Simulation summary

crystal & space group & functional & result \\
\hline
CaTi$_{2}$SnO$_{6}$ (calcium titanium tin oxide) & Pmc2$_{1}$, #26 & r²SCAN & bulk modulus B$_{0}$ 122 GPa \\
Ta(110) on PtCoO2(11−20) (delafossite structure) & - & r2SCAN+rVV10 & interlayer distance at the interface 1.66 Å \\